DFT results

Calculations on HfTa₂Si₂C₅ in P3m1, No. 156 with r2SCAN yield a min. optical phonon freq. at Γ (imag. as negative) of 46.95 cm-1.